DFT results

When Cs$_{2}$Ag$_{2}$TiS$_{4}$ (#132) is calculated with PBE+D3, the cell volume V (18 atoms) is 487.1 Å³.

When La$_{2}$OS$_{2}$ (#129) is calculated with HSE06+D3(BJ), the unit cell volume (10 atoms) is 231.6 Å³.

We ran MACE-MPA-0 (machine-learned potential) on Ni$_{8}$AuAgSn$_{2}$ (#156) and found that its unit cell volume (12 atoms) is 162.5 Å³.

We ran rev-vdW-DF2 on AsBN$_{2}$ (#160) and found that its unit cell volume (hexagonal axes, 12 atoms) is 147.2 Å³.

We ran HSE06 on Si$_{6}$P$_{2}$S$_{9}$ (#215) and found that its volume of the conventional unit cell is 962.2 Å³ and its number of atoms in the cell is 34.

When Ca$_{2}$IrCuC (#123) is calculated with PBEsol, the volume of the conventional unit cell is 95.41 Å³ and the number of atoms in the cell is 5.

When ScReMn (#74) is calculated with r²SCAN, the unit cell volume (Z = 4) is 195.6 Å³ and the volume per atom is 16.30 Å³.

We ran r2SCAN+U on C2/c FeSiO$_{3}$ clinopyroxene and found that its cell volume V (Z = 8) is 446.4 Å³.